Ag$_2$ReI$_6$ (silver rhenium iodide) in I4/mmm by r2SCAN+rVV10 => volume of the unit cell 722.3 Å³, number of atoms in the cell 18, volume per atom 40.13 Å³
Ti$_4$CrN$_4$ (titanium chromium nitride) in I4/m by r2SCAN => volume of the unit cell 184.2 Å³, number of atoms in the cell 18, volume per atom 10.23 Å³
In4P3As in Amm2 by PBE+D3(BJ) => volume of the unit cell 424.3 Å³, number of formula units Z 2, volume per atom 26.52 Å³
intermetallic Y$_4$Mn$_5$Al$_3$ in C2/m by r2SCAN+rVV10 => volume of the unit cell 479.0 Å³, number of atoms in the cell 24
Hf2Nb3CuSi3 in Pnma by r2SCAN => volume of the unit cell (Z = 4) 592.9 Å³
Cr$_3$N (chromium nitride) in P6$_3$22 by MS-B86bl => volume of the unit cell (Z = 2) 80.15 Å³
ScSeS in C2/m by r2SCAN => volume of the unit cell (12 atoms) 258.2 Å³
SnAs (tin arsenide) in P6$_3$/mmc by r2SCAN => volume of the unit cell (4 atoms) 96.76 Å³
intermetallic AgInGa$_5$ in P4/mmm by PBEsol => volume of the unit cell (Z = 1) 136.9 Å³
SrYCuCoO$_5$ in P4mm by r2SCAN => volume of the unit cell (Z = 1) 109.3 Å³
Sr2Ca2SbBiO in I4mm by r2SCAN+rVV10 => volume of the unit cell 389.9 Å³, number of formula units Z 2
ZrSnO$_4$ (zirconium tin oxide) in I4$_1$md by rigid-ion Morse (force field) => volume of the unit cell (24 atoms) 297.6 Å³, volume per atom 12.40 Å³
ordered Si$_{0.5}$Ge$_{0.5}$ in P-3m1 by PET-OMat-S (machine-learned potential) => volume of the unit cell 175.6 Å³, number of atoms in the cell 8
Mn$_2$HgTe$_3$ (manganese mercury telluride) in Imm2 by PBE (remark: not the ground state) => volume of the unit cell (Z = 2) 401.5 Å³
Ti$_3$WC$_4$ (titanium tungsten carbide) in R-3m by r2SCAN => volume of the unit cell (hexagonal axes, 24 atoms) 244.1 Å³
CuAgGa$_2$Po$_2$Se$_2$ in C2 by r2SCAN+rVV10 => volume of the unit cell 431.0 Å³, number of atoms in the cell 16